Calculated properties

* LiFeMoO4Cl (space group P21/m): r²SCAN+U total magnetic moment 0.00 μB per formula unit